Formula & Symmetry & Method & Colour CIELAB (L*) & Colour CIELAB (a*) & Colour CIELAB (b*) & Colour CIELAB (C*) \\
\hline
MgZr2Rh & P4mm & r²SCAN & 79 & -3 & 3 & 4 \\
orthorhombic Ca2InAl & No. 38 & r²SCAN & 81 & 2 & 2 & 3 \\
Y4Rh7Ge6 & Im-3m & r²SCAN & 79 & -1 & 8 & 8 \\
monoclinic La2AlSn2 & No. 12 & r²SCAN & 75 & 3 & 0.00 & 3 \\
La3Pt4 & R-3 & r²SCAN & 76 & 2 & 4 & 4 \\
hexagonal YAg2Zn3 & No. 191 & r²SCAN & 77 & 8 & 11 & 14 \\
hexagonal YFe3Ge2 & No. 194 & r²SCAN & 77 & 2 & 7 & 7 \\
tetragonal La2Rh4PdSb3 & No. 115 & r²SCAN & 74 & 1 & 2 & 3 \\
Ca3AgGa3 & C2/m & r²SCAN & 80 & 0.00 & 5 & 5 \\
monoclinic LaMg3Ir2 & No. 12 & r²SCAN & 80 & 2 & 2 & 3 \\
tetragonal ScMgSn4 & No. 140 & r²SCAN & 81 & 3 & 1 & 3 \\
tetragonal Sc5GeS4 & No. 87 & r²SCAN & 63 & -6 & -3 & 6 \\